Task: estimate the PBEsol result for V4BaO9 (Pmmn).
Answer: net magnetic moment μ 0.29 μB/atom

Q: What does r2SCAN give for Al4Pt2Mn (R-3m)?
A: The net magnetic moment μ is 0.00 μB/atom.

Q: What does PBEsol give for CrH3 (chromium trihydride) (Pm-3m)?
A: The net magnetic moment μ is 0.49 μB/atom.

Q: What does r2SCAN+rVV10 give for Fe2PdPtNi4B4 (Amm2)?
A: The net magnetic moment μ is 0.47 μB/atom.

Q: What does MGGAC give for NpSn3 (P4/mmm)?
A: The net magnetic moment μ is 0.00 μB/atom.

Task: estimate the r2SCAN result for ZnNiCe (P-62m).
Answer: net magnetic moment μ 0.15 μB/atom

Q: What does r2SCAN give for NiCN2 (nickel carbodiimide) (P63/mmc)?
A: The net magnetic moment μ is 0.00 μB/atom.

Task: estimate the r2SCANh result for ThMn12-type titanium beryllide.
Answer: net magnetic moment μ 0.00 μB/atom

Task: estimate the LDA result for PtCo3N (P-4m2) (remark: not the ground state).
Answer: net magnetic moment μ 0.00 μB/atom

Task: estimate the r2SCAN result for Y4Zr3Nb4C8 (C2/m) (remark: the magnetic order is undecided).
Answer: net magnetic moment μ 0.09 μB/atom

Task: estimate the r2SCAN result for Mn3SiC (Cmcm).
Answer: net magnetic moment μ 1.47 μB/atom

Q: What does r2SCAN give for Ir12CrTi3 (P4/mmm)?
A: The net magnetic moment μ is 0.00 μB/atom.